{"formula": "Bi2SeS2", "sg": "R-3m", "xc": "r²SCAN shifted to the HSE06 gap+SOC", "static index of refraction (electronic only)": 4.08, "ion-clamped dielectric constant": 16.7, "n at 589 nm": 4.95, "long-wavelength birefringence": 0.342, "birefringence at a wavelength of 589 nm": 0.483, "optical absorption edge at 1 μm⁻¹ (direct transitions only) [eV]": 0.81}
{"formula": "(10-10)-oriented TlMnAs3S6 surface", "sg": "P31c", "case": "top layer half a layer of S, then S, As, Tl, As, S, 2 S, As, S, 2 Mn, S, As, 2 S, S, As, Tl, As, S, 2 S and S", "xc": "r²SCAN", "half the trace of the surface stress tensor (tensile positive) [N/m]": 0.1}
{"formula": "AgMg2InTe4", "sg": "I-42m", "case": "In-on-Mg antisite (InMg)", "xc": "r²SCAN+rVV10 with HSE06 band edges", "N_unpaired (q = +1)": 0.00, "N_unpaired (q = 0)": 1, "N_unpaired (q = -1)": 0.00}
{"formula": "Bi3SbTe6", "sg": "R-3m", "xc": "r²SCAN+rVV10", "calculated energy band gap of an isolated layer [eV]": 1.14, "calculated smallest direct gap of the isolated layer [eV]": 1.28, "calculated monolayer bandgap with SOC [eV]": 0.37}
{"formula": "HfSSe", "case": "sheet, two layers, parallel, Se over S", "xc": "DFT-LDA", "interlayer binding energy of the bilayer [J/m^2]": 0.100}
{"formula": "SrZnPF", "sg": "P4/nmm", "xc": "GW (G0W0@r²SCAN)", "Z_VBM": 0.77, "CBM quasiparticle weight Z": 0.80, "bandgap calculated with spin–orbit coupling (SOC) [eV]": 2.01, "calculated minimum vertical band gap in the presence of SOC [eV]": 2.01}
{"formula": "Cr3C2(001)/Ag(110) interface", "xc": "r²SCAN+rVV10", "interfacial work of separation [J/m^2]": 2.64, "shortest interatomic distance across the interface [Å]": 2.43, "contact potential across the interface [eV]": 0.53}
{"formula": "TiV2WN4", "sg": "P3m1", "xc": "HSE", "calculated E_gap [eV]": 0.00}
{"formula": "GaN", "case": "Be-Be pair (BeGa–BeGa)", "xc": "r²SCAN", "Eb (Be_Ga^1- + Be_Ga^0 ⇌ (Be_Ga-Be_Ga)^1-, > 0 is attractive) [eV]": 0.26, "Eb (Be_Ga^1- + Be_Ga^1- ⇌ (Be_Ga-Be_Ga)^2-, > 0 is attractive) [eV]": -0.54}
{"formula": "Cu2InAlSe2S2", "sg": "P1", "xc": "r²SCAN+SOC", "remark": "The undoped crystal's own electrons and holes change the coefficient by 10 μV/K or more up to 10¹⁸ per cm³ at 900 K, and the second set's often at heavier doping and lower temperature too. Those values hang on the gap, and on giving electrons and holes the same relaxation time. r2SCAN usually makes a gap too narrow. HSE06 gives these bands a gap of 1.71 eV", "intrinsic conductivity normalised by the relaxation time τ at 600 K [×10¹⁸ per Ω m s]": 0.00081, "intrinsic conductivity normalised by the relaxation time τ at 900 K [×10¹⁸ per Ω m s]": 0.030}
{"formula": "HfMoS2Te2", "sg": "P-6m2", "case": "Bi atom occupying a Te lattice site (BiTe), 12.5% Bi doping", "xc": "r²SCAN+rVV10", "cell parameter a [Å]": 3.313, "unit-cell parameter c [Å]": 14.19, "avg. dopant–NN distance (9 neighbors) [Å]": 3.258, "relative change in volume per atom [%]": 0.469}
{"formula": "Ga2Po5", "sg": "I4/m", "xc": "r²SCAN+rVV10", "electron effective mass in the ab plane [mₑ]": 0.16, "electron effective mass along the c axis [mₑ]": 0.14}
{"formula": "RuAl(100)/Ba2SnO4(001) contact", "xc": "r²SCAN+rVV10 with HSE06 band edges", "remark": "this method failed a lab check: a barrier's change between two metals on one substrate", "electron injection barrier [eV]": 1.11, "hole injection barrier [eV]": 3.31}
{"formula": "RhO(OH)", "sg": "Pmn21", "xc": "r²SCAN", "hull distance [meV/atom]": 0.0, "cohesive energy [eV/atom]": 4.39, "crystal density [g/cm3]": 6.83}
{"formula": "BaMnP2O7", "sg": "P-1", "xc": "r²SCAN+U", "molecular-field ordering temperature [K]": 11, "Weiss temperature [K]": -11, "magnon bandwidth W [meV]": 1.2, "maximum magnon velocity [km s⁻¹]": 0.92, "minimum spin-wave velocity [km s⁻¹]": 0.10}
{"formula": "Al2Si5As2", "sg": "P3m1", "xc": "r²SCAN", "atomic volume [Å^3/atom]": 21.3}